wurtzite gallium mononitride, complex of a Sn atom occupying a Ga lattice site and an Al atom occupying a Ga lattice site by r2SCAN => lowest energy found relative to the nearest-neighbour configuration for defects 4.5 Å apart in charge state +1 0.00 eV
tetragonal platinum silver zinc boride Pt5Ag2ZnB2 in P4/mbm by r2SCAN => Vzz(Ag) -1.91 ×10²¹ V/m², Vzz(Zn) 1.42 ×10²¹ V/m², asymmetry parameter η of the Zn EFG tensor 0.00, Zn quadrupolar coupling constant CQ (absolute value) 4.18 MHz, highest-frequency Zn NQR line 1.26 MHz
galena (PbS) in Fm-3m, interstitial Ta by DD-RSH-CAM (remark: further charges may be stable) => (+5/+4) level relative to the valence band maximum 0.54 eV, (+5/+4) level's depth below the conduction band minimum 0.03 eV, (+4/+3) level relative to the valence band maximum 0.55 eV, (+4/+3) level's depth below the conduction band minimum 0.02 eV, (+3/+2) level relative to the valence band maximum 0.57 eV, (+3/+2) level's depth below the conduction band minimum 0.00 eV
TiPd3Zn in C2/c by r2SCAN => incompressibility 172 GPa
orthorhombic silver platinum rhodium oxide AgPtRhO4 in Imma by r²SCAN shifted to the HSE06 gap => calculated blueshift of the absorption onset from the bandgap 0.17 eV, optical absorption edge at 10 μm⁻¹ (direct transitions only) 2.52 eV, direct absorption coefficient at 589 nm 0.00 per μm, ideal solar cell efficiency for a 0.5 μm thick absorber with direct absorption only 13.4 %
RhIn3 in P42/mnm, electrons by HSE06 + spin-orbit coupling => S (300 K, doping 1e+18 cm⁻³) -2 μV K⁻¹, S (300 K, doping 1e+19 cm⁻³) -2 μV K⁻¹, S (300 K, doping 1e+20 cm⁻³) -2 μV K⁻¹, S (300 K, doping 1e+21 cm⁻³) 0 μV K⁻¹
rhombohedral lithium silver bromide Li4AgBr5 in R3m by PBEsol => lowest Γ-point phonon frequency excluding acoustic modes (imaginary reported as negative) 17.02 1/cm, mean high-frequency relative permittivity 3.150, isotropically averaged refractive index n(λ → ∞) 1.775, double refraction (ne − no) -0.015
rhombohedral manganese tin sulfide Mn4SnS8 in R-3m, recoil-free γ-ray resonance absorption by tin-119 by r2SCAN => δIS (Sn, rel. to CaSnO3 or SnO2) 2.98 mm/s, ΔEQ(Sn) 0.36 mm/s, Vzz(Sn) -4.39 ×10²¹ V/m², asymmetry parameter η of the Sn EFG tensor 0.00